r2SCAN predicts that cubic LiTaIrGa (space group #216) has a stiffness coefficient c11 of 263 GPa, a stiffness coefficient c12 of 159 GPa and a stiffness coefficient c44 of 140 GPa.
r2SCAN predicts that SrCu2Ga2 (space group I4/mmm) has an electronic density of states at the Fermi level N(E_F) of 0.44 per eV per atom.
r2SCAN+rVV10 predicts that tetragonal NbOBr3 (space group #113) (at a temperature of 600 K) has a third-order force as a percentage of the second-order force for classical thermal displacements of 25, a four-phonon percentage of the total scattering rate of heat-carrying phonons of 35 and a wave-like tunneling share of κ_L in percent of 12.
r2SCAN gives La2O2Te (space group P63/mmc) an incompressibility of 86 GPa.
r2SCAN predicts that YAu4Sn (space group P6/mmm) has an electronic density of states at the Fermi level N(E_F) of 0.40 per eV per atom.
HSE06 with spin–orbit coupling predicts that holes in orthorhombic TlAlCl4 (space group #62) has a highest power factor normalised by the relaxation time at 300 K of 10 ×10¹⁰ W/(m K² s) and a highest power factor normalised by the relaxation time at 600 K of 18 ×10¹⁰ W/(m K² s).
r2SCAN+rVV10 predicts that the interface between CuZn(110) and V-terminated V3Si(111) has an ideal work of separation of 3.71 J m-2, a work of adhesion (lesser of the work of separation and twice the metal surface energy) of 3.23 J m-2, a θ_c of 0 degrees and an equilibrium interfacial distance d_0 of 1.69 Å.
r2SCAN predicts that the (111) surface of β-brass (CuZn) (terminated by half a plane of Cu, with Zn beneath) has an electron work function of 4.48 eV.